Computed values

- ZrAg2Rb2Se2S2 (C2): hybrid DFT (HSE06) calculated least direct gap 3.18 eV, calculated band gap with spin-orbit coupling 2.75 eV
- C22H18F4I2N2S2 (P-1): hybrid DFT (HSE06) calculated least direct gap 3.52 eV, calculated band gap with spin-orbit coupling 3.47 eV, calculated least direct gap with spin-orbit coupling 3.47 eV
- Zn2HgCs2GeTe6 (C2/c): hybrid DFT (HSE06) calculated least direct gap 1.28 eV
- zinc blende magnesium sulphide: hybrid DFT (HSE06) calculated least direct gap 4.55 eV
- NbDySrBaO6 (P-1): hybrid DFT (HSE06) (remark: 4f levels left out) calculated least direct gap 4.74 eV
- α-lithium nitride: DFT (r2SCAN) calculated least direct gap 1.69 eV
- VMnO3 (Cc): r²SCAN+U calculated least direct gap 0.66 eV
- Hg3Rb4F10 (I4/mmm): hybrid DFT (HSE06) calculated least direct gap 4.48 eV, calculated band gap with spin-orbit coupling 2.58 eV, calculated least direct gap with spin-orbit coupling 4.34 eV
- K5RbI6 (C2/m): r²SCAN+rVV10 calculated least direct gap 4.54 eV, calculated band gap with spin-orbit coupling 4.23 eV
- BiTlLi2Cl6 (R-3): hybrid DFT (HSE06) calculated least direct gap 4.10 eV, calculated band gap with spin-orbit coupling 3.07 eV, calculated least direct gap with spin-orbit coupling 3.07 eV
- Cu2F5 (C2/c): hybrid DFT (HSE06) calculated least direct gap 1.16 eV
- K3H2Br (P-3m1): hybrid DFT (HSE06) calculated least direct gap 4.86 eV, calculated band gap with spin-orbit coupling 4.79 eV
- Na3BiSiO7C (P21/m): hybrid DFT (HSE06) calculated least direct gap 4.69 eV, calculated band gap with spin-orbit coupling 3.93 eV, calculated least direct gap with spin-orbit coupling 3.94 eV
- HgCuAgGeS4 (I-4): hybrid DFT (HSE06) calculated least direct gap 1.04 eV
- Fe2CaF10 (Pc): hybrid DFT (HSE06) calculated least direct gap 2.94 eV
- Pu3NpK3Te8 (R-3m): r²SCAN+rVV10 calculated least direct gap 0.85 eV